Calculations on VNiRh2 [P4/mmm] with r2SCAN with spin–orbit coupling yield a V orbital magnetic moment (spin quantization axis along c) of -0.006 μ_B, a Ni orbital magnetic moment (spin quantization axis along c) of 0.032 μ_B and a V orbital moment for magnetization along the a axis of -0.011 μ_B.
Calculations on spinel MnFe2O4 [Fd-3m] with r2SCAN with spin–orbit coupling yield a Mn orbital moment for magnetization along the a axis of -0.003 μ_B and a Fe orbital moment for magnetization along the a axis of 0.015 μ_B.
Calculations on Ir2FeAl [Fm-3m] with r2SCAN with spin–orbit coupling yield an Ir orbital moment for magnetization along the a axis of 0.055 μ_B and a Fe orbital moment for magnetization along the a axis of 0.056 μ_B.
Calculations on TiV2S4 [C2/m] with r2SCAN with spin–orbit coupling yield an orbital magnetic moment of vanadium with spins along the b axis of -0.025 μ_B.
Calculations on Cr3SeBr7 [P3m1] with r2SCAN with spin–orbit coupling yield a Cr orbital magnetic moment (spin quantization axis along c) of 0.011 μ_B and a Cr orbital moment for magnetization along the a axis of 0.010 μ_B.
Calculations on MnNiIr2 [I-4m2] with r2SCAN with spin–orbit coupling yield a Mn orbital magnetic moment (spin quantization axis along c) of 0.079 μ_B and a Mn orbital moment for magnetization along the a axis of 0.067 μ_B.
With r2SCAN with spin–orbit coupling, we obtain for MFM-300(V(III)) (C16H8O10V2) a V orbital magnetic moment (spin quantization axis along c) of -0.033 μ_B and a V orbital moment for magnetization along the a axis of -0.027 μ_B.
Calculations on L10 martensite Ni2FeGa with r2SCAN with spin–orbit coupling yield a Ni orbital magnetic moment (spin quantization axis along c) of 0.045 μ_B and a Ni orbital moment for magnetization along the a axis of 0.035 μ_B.